DFT results

We ran DFT-r2SCAN on triclinic InGa$_2$AlO$_6$ in P$\bar{1}$ and found that its modulus of elasticity in shear is 78 GPa and its Young's modulus E is 203 GPa. When La6P2Te3S in C2/m is calculated with r2SCAN+rVV10, the modulus of elasticity in shear is 38.4 GPa, the Young's modulus E is 97.3 GPa, the Poisson ratio is 0.27, the theoretical density is 6.02 g cm⁻³, the K is 69.4 GPa and the universal anisotropy factor A$_U$ is 1.7. We ran DFT-r2SCAN on monoclinic Hf$_2$TiN$_2$ in C2/m and found that its modulus of elasticity in shear is 133 GPa and its Young's modulus E is 331 GPa. When tetragonal InCrSbO$_6$ in P4$_2$nm is calculated with r2SCAN+U, the modulus of elasticity in shear is 83.4 GPa, the Young's modulus E is 221 GPa, the Poisson ratio is 0.33, the theoretical density is 6.30 g cm⁻³, the K is 211 GPa and the universal anisotropy factor A$_U$ is 1.8. We ran DFT-PBEsol on cubic Zr$_6$NbN$_8$ in Fm$\bar{3}$m and found that its modulus of elasticity in shear is 165 GPa and its Young's modulus E is 403 GPa. We ran DFT-r2SCAN on triclinic Cu$_4$In$_3$AlSe$_8$ in P1 and found that its modulus of elasticity in shear is 25 GPa and its Young's modulus E is 67 GPa. When monoclinic SnP$_4$ in P2$_1$/c is calculated with DFT-r2SCAN, the modulus of elasticity in shear is 18.1 GPa, the Young's modulus E is 46.8 GPa, the Poisson ratio is 0.29, the theoretical density is 3.60 g cm⁻³, the K is 30.8 GPa and the universal anisotropy factor A$_U$ is 1.8. We ran DFT-r2SCAN on tetragonal ZrPt$_8$ in I4/mmm and found that its modulus of elasticity in shear is 85 GPa and its Young's modulus E is 229 GPa.